Computed values

r2SCAN+rVV10 with HSE06 band edges gives Pnnm InS(010) on P-3m1 AgScSe2(10-12) a valence offset (film less substrate) of -0.264 eV and a conduction offset (film less substrate) of 0.274 eV.
r2SCAN+rVV10 with HSE06 band edges gives a monoclinic Ta₂O₅(100)/rhombohedral NaBiO₃(0001) heterostructure a valence offset (film less substrate) of 0.258 eV and a conduction offset (film less substrate) of 2.31 eV.
r2SCAN+rVV10 with HSE06 band edges gives P2/c ScNbO4(010) on C2/c Ta2O5(110), fit 2 a valence offset (film less substrate) of -0.257 eV and a conduction offset (film less substrate) of 0.193 eV.
r2SCAN+rVV10 with HSE06 band edges gives a tetragonal AlInAs₂(112) [zincblende (110)]/orthorhombic MgSiN₂(100) heterostructure a valence offset (film less substrate) of 1.99 eV and a conduction offset (film less substrate) of -2.20 eV.
r2SCAN+rVV10 with HSE06 band edges gives an orthorhombic GdScO₃(110)/hexagonal ZnO(101̄0) heterostructure (remark: 4f levels left out) a valence offset (film less substrate) of -1.02 eV and a conduction offset (film less substrate) of 2.74 eV.
r2SCAN+rVV10 with HSE06 band edges gives Imma Zn2SnO4(001) [spinel (100)] on C2/m Ga2O3(100) a valence offset (film less substrate) of 1.05 eV and a conduction offset (film less substrate) of -0.298 eV.
r2SCAN+rVV10 with HSE06 band edges predicts that a tetragonal MgSiAs₂(110)/orthorhombic SrCO₃(100) heterostructure has a valence offset (film less substrate) of 2.85 eV and a conduction offset (film less substrate) of -1.80 eV.
r2SCAN+rVV10 with HSE06 band edges gives a rhombohedral NaTmS₂(101̄4)/orthorhombic Ag₂SeO₄(011) heterostructure (remark: 4f levels left out) a valence offset (film less substrate) of 0.90 eV and a conduction offset (film less substrate) of 2.03 eV.
r2SCAN+rVV10 with HSE06 band edges gives an orthorhombic Ag₃PS₄(010)/rhombohedral CaCN₂(112̄0) heterostructure a valence offset (film less substrate) of 0.91 eV and a conduction offset (film less substrate) of -1.65 eV.
r2SCAN+rVV10 gives a cubic AlAs(110)/tetragonal CdSnP₂(110) heterostructure (remark: not checked against measurements) a valence offset (film less substrate) of -0.27 eV and a conduction offset (film less substrate) of 0.57 eV.
r2SCAN+rVV10 with HSE06 band edges gives P42/mnm MgF2(101) on Pmc21 InGaN2(110) [wurtzite (10-10)] a valence offset (film less substrate) of -4.61 eV and a conduction offset (film less substrate) of 3.43 eV.
r2SCAN+rVV10 with HSE06 band edges gives an orthorhombic GdAlO₃(100)/cubic K₂Se(110) heterostructure, fit 3 (remark: 4f levels left out) a valence offset (film less substrate) of -1.50 eV and a conduction offset (film less substrate) of 2.38 eV.
r2SCAN+rVV10 with HSE06 band edges predicts that a TiO₂(110) [P4₂/mnm]/cubic NaI(110) heterostructure, fit 2 has a valence offset (film less substrate) of -1.40 eV and a conduction offset (film less substrate) of -2.49 eV.
r2SCAN+rVV10 with HSE06 band edges gives an orthorhombic PbZrO₃(100)/cubic CdTe(110) heterostructure a valence offset (film less substrate) of -0.372 eV and a conduction offset (film less substrate) of 1.87 eV.
r2SCAN+rVV10 with HSE06 band edges predicts that a cubic K₂PdCl₆(100)/orthorhombic CaSc₂O₄(001) heterostructure has a valence offset (film less substrate) of -0.43 eV and a conduction offset (film less substrate) of -3.49 eV.
r2SCAN+rVV10 with HSE06 band edges predicts that a tetragonal AgInS₂(110)/monoclinic Pb₂O₃(101̄) heterostructure has a valence offset (film less substrate) of 0.46 eV and a conduction offset (film less substrate) of -0.07 eV.
r2SCAN+rVV10 with HSE06 band edges predicts that a cubic ZnTe(100)/cubic InAs(100) heterostructure, fit 3 has a valence offset (film less substrate) of 0.14 eV.
r2SCAN+rVV10 with HSE06 band edges gives a tetragonal CdZnTe₂(001) [zincblende (100)]/tetragonal Cu₂HgSiTe₄(001) heterostructure a valence offset (film less substrate) of 0.202 eV and a conduction offset (film less substrate) of 1.04 eV.
r2SCAN+rVV10 with HSE06 band edges predicts that P-3m1 BaMg2Sb2(0001) on R-3m Sb2Te3(0001) has a valence offset (film less substrate) of 0.326 eV and a conduction offset (film less substrate) of 1.28 eV.
r2SCAN+rVV10 with HSE06 band edges predicts that I-42d ZnSnAs2(101) on C2/m AlWO4(20-1) has a valence offset (film less substrate) of 1.76 eV and a conduction offset (film less substrate) of 0.0706 eV.
r2SCAN+rVV10 with HSE06 band edges gives a rhombohedral SnSb₂Te₄(0001)/cubic Cs₂TeCl₆(111) heterostructure a valence offset (film less substrate) of 2.03 eV and a conduction offset (film less substrate) of -0.94 eV.
r2SCAN+rVV10 with HSE06 band edges gives a cubic ZnSe(110)/tetragonal AlGaAs₂(100) [zincblende (110)] heterostructure (remark: not checked against measurements) a valence offset (film less substrate) of -0.87 eV and a conduction offset (film less substrate) of -0.28 eV.
r2SCAN+rVV10 with HSE06 band edges predicts that a monoclinic HfS₃(001)/tetragonal Ba₂OTe(001) heterostructure has a valence offset (film less substrate) of -1.68 eV and a conduction offset (film less substrate) of -2.16 eV.
r2SCAN+rVV10 with HSE06 band edges gives a rhombohedral BiI₃(0001)/hexagonal MoTe₂(0001) heterostructure a valence offset (film less substrate) of -1.52 eV and a conduction offset (film less substrate) of -0.728 eV.
r2SCAN+rVV10 with HSE06 band edges gives a triclinic HfZrO₄(001) [baddeleyite (001)]/rhombohedral MgTiO₃(011̄2) heterostructure a valence offset (film less substrate) of -0.308 eV and a conduction offset (film less substrate) of -0.206 eV.
r2SCAN+rVV10 predicts that I-42d AgInS2(110) on P-4m2 AlInP2(100) [zincblende (110)], fit 3 (remark: this method missed its lab check) has a valence offset (film less substrate) of -0.10 eV and a conduction offset (film less substrate) of -1.12 eV.
r2SCAN+rVV10 with HSE06 band edges gives a cubic SrTiO₃(100)/orthorhombic OsAs₂(101) heterostructure a valence offset (film less substrate) of -2.58 eV and a conduction offset (film less substrate) of -0.50 eV.
r2SCAN+rVV10 with HSE06 band edges gives a tetragonal MgF₂(101)/orthorhombic AlO₂H(100) heterostructure a valence offset (film less substrate) of -2.96 eV and a conduction offset (film less substrate) of -1.18 eV.
r2SCAN+rVV10 with HSE06 band edges predicts that a cubic Xe(100)/cubic ScN(100) heterostructure has a valence offset (film less substrate) of -4.25 eV and a conduction offset (film less substrate) of 1.80 eV.
r2SCAN+rVV10 with HSE06 band edges predicts that a tetragonal AlInP₂(100) [zincblende (110)]/rhombohedral Ba₃Nb₂O₈(011̄5) heterostructure has a valence offset (film less substrate) of 2.94 eV and a conduction offset (film less substrate) of -1.06 eV.
r2SCAN+rVV10 with HSE06 band edges gives an orthorhombic Si₂N₂O(100)/rhombohedral ZnSnF₆(011̄2) heterostructure a valence offset (film less substrate) of 3.04 eV and a conduction offset (film less substrate) of 3.37 eV.
r2SCAN+rVV10 with HSE06 band edges predicts that P-3m1 ZrS2(0001) on I4/mmm K2HgO2(001) has a valence offset (film less substrate) of -0.890 eV and a conduction offset (film less substrate) of -2.51 eV.